First-principles data

| Formula | Symmetry | Functional | Result |
|---|---|---|---|
| strontium arsenide SrAs3 | C2/m | r2SCAN+rVV10 shifted to the HSE06 gap | n_b(589 nm) 3.95; refractive index approximately perpendicular to (001) at a wavelength of 589 nm 3.97; principal refractive index at 589 nm (6° from a) 4.32 |
| AsInS3 | Pnma | r2SCAN+rVV10 | b-axis hole mass m_h,b 0.66 m₀; hole effective mass along a 1.5 m₀; m_h* (∥ c) 11 m₀ |